formula, symmetry, theory, remark, result
SnMgF6, "C2/m, monoclinic", rev-vdW-DF2, -, volume of the conventional unit cell 231.4 Å³; number of formula units Z 2
Zn3Fe2V, "P4/mmm, tetragonal", HISS, doubtful: the cell isn't fully relaxed, volume of the conventional unit cell 84.59 Å³; number of formula units Z 1
RbFr4Br5, "Immm, orthorhombic", r2SCAN+rVV10, -, volume of the conventional unit cell 959.6 Å³; number of formula units Z 2
B2 HfCo, "Pm-3m, cubic", r2SCAN+rVV10, -, volume of the conventional unit cell 31.48 Å³; number of atoms in the cell 2
In2La4CaSrN2, "I4/mmm, tetragonal", PET-MAD-S 1.6 (machine-learned potential), -, volume of the conventional unit cell (20 atoms) 529.5 Å³
Ni4Pt3PdCo, "Fmm2, orthorhombic", EAM (force field), -, volume of the conventional unit cell (36 atoms) 449.9 Å³; volume per atom 12.50 Å³
Au3Pd3Nb2Mg4, "I4/mmm, tetragonal", DFT-PBEsol, -, volume of the conventional unit cell 390.2 Å³; number of formula units Z 2
Rb2SiTeO6, "P-31c, trigonal", r2SCAN+rVV10, -, volume of the conventional unit cell (Z = 2) 290.0 Å³; volume per atom 14.50 Å³